Cd₃Hg₂SeS₄ (I4̄m2), free carriers (electrons); HSE06+SOC; Seebeck coefficient at 600 K (doping 1e+18 per cm³) -312 μV/K; Seebeck coefficient at 600 K (doping 1e+19 per cm³) -139 μV/K; Seebeck coefficient at 600 K (doping 1e+20 per cm³) -42 μV/K